DFT results

TlCdVBr6 in C2 by HSE06 -> calculated lowest direct bandgap 2.22 eV, calculated band gap with SOC 2.03 eV
Ba3GeI2 in Fddd by r²SCAN+rVV10 -> stiffness coefficient c11 37.5 GPa, stiffness coefficient c12 8.0 GPa, stiffness coefficient c13 21.5 GPa, stiffness coefficient c22 50.3 GPa, stiffness coefficient c23 7.3 GPa, stiffness coefficient c33 39.8 GPa
beta-LiAl in Fd-3m by r2SCAN -> bare intraband plasma frequency ħω_p 2.61 eV, lowest plasmon energy 13.57 eV, total solar absorptance of an opaque surface 40 %, luminous transmittance of a 10 nm thick film 9 %, avg. Im ε_inter for λ from 800 to 2500 nm 9.2
WSiC2 in R3m, Sb_W (site 2 of 4), 25% Sb by rVV10 -> mean density of states in a window of roughly ±0.4 eV centred on EF 0.362 states/eV per atom
TiTaZn2 in P4/mmm by r2SCAN -> Ti magnetic moment 0.74 μ_B
Ba8Mn3N8 in C2/m by r2SCAN -> PDOS(EF) of barium 5d orbitals per eV per atom of Ba 0.25, PDOS(EF) of manganese 3d orbitals per eV per atom of Mn 0.85, PDOS(EF) of nitrogen 2p orbitals per eV per atom of N 0.30
Ca2ZnRhO6 in C2/m by r2SCAN -> cell volume per atom 11.5 Å³ per atom
Nb3TeBr4Cl3 in P3m1 by r²SCAN+rVV10 -> average volume of niobium atoms by Bader partitioning 14.0 Å3, average volume of tellurium atoms by Bader partitioning 34.4 Å3, average volume of bromine atoms by Bader partitioning 32.2 Å3, average volume of chlorine atoms by Bader partitioning 27.3 Å3
Y3Cu3Sb4 in I-43d, Cu_Y by r²SCAN with HSE06 band edges (remark: further charges may be stable) -> (0/−1) charge transition level above the VBM 0.01 eV, (0/−1) charge transition level below the CBM 0.61 eV, (−1/−2) charge transition level above the VBM 0.05 eV, (−1/−2) charge transition level below the CBM 0.57 eV
Li3Zn in P4/mmm by HSE06 (remark: doubtful: it relaxed to a cell whose proportions differ from the given one's by over 8%) -> cell volume per atom 17.5 Å³ per atom
rhombohedral Ba2NF (10-14) on an orthorhombic Cs2Se3 (010) substrate by r²SCAN+rVV10 -> ideal work of separation 0.375 J/m^2, minimum interfacial distance 3.20 Å, interface dipole Δ 0.179 eV
indium arsenide/aluminum antimonide heterostructure grown on In0.75Al0.25As(001) by HSE06+SOC -> conduction-band offset (AlSb minus InAs) 1.21 eV, valence-band offset (InAs minus AlSb) -0.276 eV, calculated Eg(InAs) 0.316 eV, calculated Eg(AlSb) 1.24 eV; vs experiment: the interface of AlSb with InAs: conduction band offset 1.36 eV (in size, 298 K); the interface of InAs with AlSb: valence band offset 0.11 eV (AlSb's edge is the higher, 300 K)